Computed values

r2SCAN+rVV10 run on CsLiCdBr4 (P21/m, monoclinic) finished: nearest neighbours (Li–Br) = 2.48 Å, nearest neighbours (Cd–Br) = 2.56 Å, nearest neighbours (Cs–Br) = 3.49 Å
r2SCAN run on GaBP2 (R3m, rhombohedral), (0001)-plane biaxial strain: +2% finished: energy relative to the unstrained cell = 9.612 meV/atom, mean in-plane stress, positive in tension = 4.747 GPa
HSE06 run on K3ErV2O8 (P-3m1, trigonal), hole transport finished: Seebeck coefficient at 900 K (doping 1e+18 per cm³) = 853 μV/K, Seebeck coefficient at 900 K (doping 1e+19 per cm³) = 655 μV/K, Seebeck coefficient at 900 K (doping 1e+20 per cm³) = 456 μV/K, Seebeck coefficient at 900 K (doping 1e+21 per cm³) = 258 μV/K
r2SCAN and r2SCAN+rVV10 run on Ge4Se9 (Pca21, orthorhombic) finished: highest polar longitudinal frequency = 329 cm-1
r2SCAN run on FeNi6Rh2 (C2/m, monoclinic) finished: states at the Fermi level = 0.86 per eV per atom
BEEF-vdW run on Sc4AgZn2Al (C2/m, monoclinic), ordered C2/m structure (remark: doubtful: it includes the strain energy of another functional's geometry) finished: energy relative to the R-3m order = 0.143 meV/atom
HSE06 run on Cs2RbVCl6 (Fm-3m, cubic) finished: calculated least direct gap = 3.16 eV
r2SCAN run on Ta8Ru3Zn (P4/mmm, tetragonal) finished: density of states within about 0.4 eV of the Fermi level = 0.714 states/eV per atom
r2SCAN+rVV10 run on bismuth-V finished: states at the Fermi level per eV per atom of its element (Bi 6s) = 0.026, states at the Fermi level per eV per atom of its element (Bi 6p) = 0.57
MACE-MPA-0 (machine-learned potential) run on NaAgS (P-6m2, hexagonal) finished: elastic constant C44 = 5.56 GPa, Poisson's ratio (Hill average) = 0.435, longitudinal speed of sound in a polycrystal = 3.244 km/s, transverse speed of sound in a polycrystal = 1.100 km/s, elastic Debye temperature = 131.9 K
HSE06 run on clinopyroxene MgGeO3 (C2/c), S substituting for O (site 2 of 3), 1 in 24 finished: lattice constant a = 9.713 Å, lattice constant b = 9.086 Å, lattice constant c = 5.221 Å, mean distance from the doped site to its nearest neighbour = 2.085 Å, change in volume per atom = 3.358 %
r2SCAN+rVV10 run on NaAcPo2 (R-3m, rhombohedral) finished: energy above hull = 0.0 meV/atom, cohesive energy = 3.86 eV/atom, density = 7.19 g/cm³, formation energy with spin-orbit coupling = -1.297 eV/atom